Task: estimate the DFT-r2SCAN result for the lithium beryllium gallium telluride LiBe2GaTe4 (I-42m) (temperature: 300).
Answer: max. principal κ_L (300 K, BTE, r2SCAN) 14.38 W m⁻¹ K⁻¹, direction-averaged phonon thermal conductivity of the isotopically pure crystal at 300 K from the Boltzmann transport equation with r2SCAN 14.95 W m⁻¹ K⁻¹, four-phonon scattering fraction for heat-carrying modes at 300 K from the Boltzmann transport equation with r2SCAN 9.7 %, phonon mean-free-path at a normalised accumulated thermal conductivity of 0.5 at 300 K (Peierls–Boltzmann equation, r²SCAN) 136.7 nm, r2SCAN phonon thermal conductivity in the a direction at 300 K from Boltzmann transport theory 13.42 W m⁻¹ K⁻¹ and b-axis κ_l at T = 300 K obtained by solving the BTE with the r²SCAN functional 13.42 W m⁻¹ K⁻¹

Task: estimate the HSE06+BSE result for a sheet of ScAgP2Se6 (P-31c) (1 layer).
Answer: binding energy E_bind of the lowest momentum-direct exciton 0.845 eV and lowest optically allowed excitonic transition energy 2.004 eV

Q: What does r2SCAN + spin-orbit coupling give for Ag5(AsO4)F2 (Amm2) (remark: The undoped crystal's own electrons and holes change the coefficient by 10 μV/K or more up to 10²⁰ per cm³ at 300 K, up to 10²⁰ at 600 K and up to 10²¹ at 900 K, and the second set's often at heavier doping and lower temperature too. Those values, of which some even have their sign reversed, hang on the gap, and on giving electrons and holes the same relaxation time. r2SCAN usually makes a gap too narrow. HSE06 gives these bands a gap of 1.15 eV)?
A: The Seebeck coefficient S_a of the undoped material at 300 K is -31 μV/K, the Seebeck coefficient S_a of the undoped material at 600 K is -28 μV/K, the Seebeck coefficient S_a of the undoped material at 900 K is -39 μV/K, the thermopower S (undoped, b direction, 300 K) is -166 μV/K, the thermopower S (undoped, b direction, 600 K) is -136 μV/K and the thermopower S (undoped, b direction, 900 K) is -129 μV/K.

Task: estimate the DFT-r2SCAN result for SrAuF6 (C2/m).
Answer: formation energy relative to the convex hull 39 meV per atom, crystal binding energy relative to isolated atoms 3.57 eV per atom, ρ_calc 5.81 g/cm^3 and formation enthalpy with spin-orbit coupling -2.286 eV per atom

Q: What does DFT-PBEsol give for the yttrium scandium gallium nitride YSc2Ga3N6 (P-3m1)?
A: The lowest zone-center optical phonon frequency (negative if imaginary) is -76.00 cm-1.

Q: What does r2SCAN+U give for Sr2FeSbO6 (C2/m)?
A: The minimum antimony–oxygen bond distance d_min is 1.98 Å, the minimum iron–oxygen bond distance d_min is 2.01 Å and the minimum strontium–oxygen bond distance d_min is 2.54 Å.

Task: estimate the DFT-r2SCAN result for the strontium lanthanum silicide SrLa2Si6 (P6/mmm).
Answer: Bader partial charge averaged over Sr sites 1.32 e, Bader partial charge averaged over La sites 1.41 e and Bader partial charge averaged over Si sites -0.69 e

Q: What does r2SCANh give for RbPbSbCl6 (P312) (under 1.5 GPa)?
A: The computed energy band gap is 3.79 eV.